First-principles data

## NbMoW₂ [Imm2]
r²SCAN results
unit cell volume (16 atoms): 260.4 Å³
volume per atom: 16.27 Å³

## LaWO4Cl [P21/c]
r²SCAN results
unit cell volume: 471.8 Å³
number of atoms in the cell: 28
volume per atom: 16.85 Å³

## CsTlIn₂ICl₃ [Pm]
PET-MAD-S 1.6 (machine-learned potential) results
unit cell volume: 305.1 Å³
number of formula units Z: 1
volume per atom: 38.14 Å³

## NbMo₂ [P3̄m1]
revPBE results
unit cell volume (Z = 1): 51.70 Å³

## In₃Bi₂ [P3̄m1]
r2SCAN+rVV10 results
unit cell volume: 157.3 Å³
number of formula units Z: 1

## BaMg₅Bi₄ [P3̄m1]
r²SCAN results
unit cell volume (Z = 1): 310.7 Å³

## LuSI [Pmmn]
r2SCAN+rVV10 results
unit cell volume: 192.7 Å³
number of formula units Z: 2

## Rb2CO3 [P21/c]
GGA-PBE results
unit cell volume: 465.6 Å³
number of formula units Z: 4

## Hf₃ZrMo₆Cr₂ [R3m]
HSE results
unit cell volume (hexagonal axes): 613.5 Å³
number of formula units Z: 3

## TiSn [P6₃/mmc]
GGA-PBEsol results
unit cell volume (4 atoms): 85.77 Å³
volume per atom: 21.44 Å³

## SrMg₃GeN₄ [P4₂/m]
r²SCAN results
unit cell volume: 469.1 Å³
number of formula units Z: 4

## Na₂AcLuS₄ [P2/m]
r2SCAN+SOC results
unit cell volume: 196.4 Å³
number of atoms in the cell: 8

## Mn₆ZnGaSn₄ [P6/mmm]
MACE-MPA-0 (machine-learned potential) results
unit cell volume: 219.3 Å³
number of atoms in the cell: 12
volume per atom: 18.28 Å³

## TaIr₅ [P2/m]
PET-OMat-S (machine-learned potential) results
unit cell volume: 89.87 Å³
number of atoms in the cell: 6

## NiPt₂Zn [Pmmm]
r²SCAN results
unit cell volume: 54.72 Å³
number of formula units Z: 1

## ordered BiAl₀.₅Ga₀.₅O₃ [Pcc2]
GGA-PBEsol results
unit cell volume (20 atoms): 270.4 Å³